First-principles data

| Formula | Symmetry | Theory | vib. free energy (50 K) [meV per atom] | vib. free energy (100 K) [meV per atom] | vib. free energy (200 K) [meV per atom] | vib. free energy (298 K) [meV per atom] | vib. free energy (600 K) [meV per atom] | vib. free energy (1000 K) [meV per atom] |
|---|---|---|---|---|---|---|---|---|
| La3GaO6 | Cmc2_1 | r²SCAN | 53 | 51 | 39 | 19 | -82 | -273 |
| ZnV2O4 | I4_1/a | r2SCAN+U | 70 | 69 | 63 | 49 | -28 | -186 |
| Ba2CaGa2As4 | C2/m | r2SCAN+rVV10 | 24 | 19 | -5 | -41 | -193 | -454 |
| SmMgIn | P-62m | r²SCAN | 24 | 19 | -5 | -41 | -193 | -455 |
| LaMnO4 | I41/amd | r2SCAN+U | 65 | 63 | 52 | 34 | -60 | -240 |
| Cd2Nb2O7 | Ima2 | r²SCAN | 58 | 55 | 42 | 21 | -82 | -274 |
| K3TaF8 | P6_3mc | r²SCAN | 45 | 42 | 26 | 0.0 | -118 | -332 |
| Ba2NbN3 | C2/c | r²SCAN | 52 | 48 | 32 | 7 | -109 | -318 |
| BaCr4S7 | P2_1/c | r²SCAN | 42 | 40 | 26 | 2 | -111 | -319 |
| KZn2(BO3)Br2 | R32 | r²SCAN | 63 | 58 | 40 | 13 | -106 | -318 |
| YBO3 | Cmcm | r²SCAN | 96 | 95 | 89 | 78 | 13 | -124 |
| In2Sn3S7 | P2_1/m | r²SCAN | 31 | 26 | 5 | -27 | -167 | -411 |